Within DFT (r2SCAN), SrSiN<sub>2</sub> in I-42d, #122 is found to have a heat of formation of -1.3 eV/atom.

Within HSE06+D3(BJ), Hf6Te3Se in Amm2 is found to have a heat of formation of -0.9 eV/atom.

Mg<sub>12</sub>In<sub>5</sub>Bi<sub>2</sub> in C2/m, #12 was studied in DFT (r2SCAN), where its heat of formation equals -0.1 eV/atom.

CaTl<sub>2</sub>Br<sub>4</sub> in C2/m, #12 was studied in r2SCAN+SOC (remark: doubtful: it includes the strain energy of another functional's geometry), where its heat of formation equals -1.6 eV/atom.

Within DFT (LDA), RhCo<sub>6</sub>Pt in P-6m2, #187 is found to have a heat of formation of 0.0 eV/atom.

Within DFT (r2SCAN), Sc<sub>2</sub>Fe<sub>3</sub>Ir in R-3m, #166 is found to have a heat of formation of -0.5 eV/atom.

Mg<sub>2</sub>ScCl<sub>6</sub> in P-1, #2 was studied in r2SCAN+rVV10, where its heat of formation equals -2.2 eV/atom.

La<sub>6</sub>P<sub>3</sub>SeS<sub>2</sub> in C2/m, #12 was studied in r2SCAN+rVV10, where its heat of formation equals -2.2 eV/atom.